First-principles data

Mn2O6Ti (P-31m) / HSE06 / Λ at κ_cum/κL = 0.5 (HSE06 phonon BTE, 300 K) 20.3 nm / HSE06-BTE ratio of four-phonon to total scattering for heat-conducting modes at T = 300 K 8.0 %